tetragonal As4 Si1 Sn1 Zn2 in I-42m by r2SCAN meta-GGA => vibrational entropy S_vib at T = 50 K 30.4 J/(mol K), vibrational entropy S_vib at T = 100 K 89.6 J/(mol K), vibrational entropy S_vib at T = 200 K 190.4 J/(mol K), vibrational entropy S_vib at T = 298 K 261.6 J/(mol K), vibrational entropy S_vib at T = 600 K 395.2 J/(mol K), vibrational entropy S_vib at T = 1000 K 496.0 J/(mol K)
orthorhombic Al4 Ir1 Pt1 Sr2 in Amm2 by r2SCAN meta-GGA => hull distance 0.0 meV/atom, atomization energy per atom 4.65 eV atom⁻¹, DOS at EF 0.46 per eV per atom, band-structure Sommerfeld coefficient γ_band 8.64 mJ/(mol K²), calculated density 6.24 g/cm³, formation energy per atom including spin-orbit coupling -0.800 eV atom⁻¹
hexagonal Al1 C3 Hf4 in P63/mmc by r2SCAN meta-GGA => Cv (T = 50 K) 32.8 J/(mol K), Cv (T = 100 K) 82.4 J/(mol K), Cv (T = 200 K) 131.2 J/(mol K), Cv (T = 298 K) 158.4 J/(mol K), Cv (T = 600 K) 186.4 J/(mol K), Cv (T = 1000 K) 194.4 J/(mol K)
CeSbN in P4/nmm by r2SCAN meta-GGA => hull distance 0.0 meV/atom, atomization energy per atom 5.03 eV atom⁻¹, DOS at EF 0.47 per eV per atom, band-structure Sommerfeld coefficient γ_band 3.33 mJ/(mol K²), calculated density 6.97 g/cm³, formation energy per atom including spin-orbit coupling -1.272 eV atom⁻¹
Y6BeBr12 in R-3 by a learned potential, harmonic, at constant volume, on a structure that the potential relaxed and DFT didn't => harmonic heat capacity at 298 K by a learned potential 450 J/(mol K)
tetragonal Fe2 Ni1 W1 in I-4m2 by PBEsol+DMFT => Sommerfeld coefficient 63.88 mJ/(mol K²)
tetragonal Pd3 Si1 in I-4 by r2SCAN meta-GGA => hull distance 27 meV/atom, atomization energy per atom 4.82 eV atom⁻¹, DOS at EF 0.41 per eV per atom, band-structure Sommerfeld coefficient γ_band 3.92 mJ/(mol K²), calculated density 10.08 g/cm³ [experiment: Pd3 Si1 (cementite (D011), Pnma): density 10.12 g/cm³ (calculated from X-ray cell)]
Mo2Mn6P3 in Pmmn by r2SCAN meta-GGA => hull distance 33 meV/atom, atomization energy per atom 4.13 eV atom⁻¹, DOS at EF 0.58 per eV per atom, band-structure Sommerfeld coefficient γ_band 15.0 mJ/(mol K²), calculated density 7.27 g/cm³